DFT results

NaSn(CO3)(PO4) (space group P2_1/m, #11) | r2SCAN meta-GGA | effective mass of holes in the a direction 27 m_0 | hole effective mass along [001] 42 m_0